At the r2SCAN+U level, Rb2CoF6 in Fm-3m (at 300 K) shows a cubic forces at classical thermal displacements percent of harmonic of 19, a four phonon percent of heat carrying phonons scattering of 30 and a tunnelling percent of conductivity of 10.

At the r2SCAN+rVV10 level, monoclinic PdSe₂O₅ in C2/c (at 600 K) shows a cubic forces at classical thermal displacements percent of harmonic of 21, a four phonon percent of heat carrying phonons scattering of 14 and a tunnelling percent of conductivity of 15.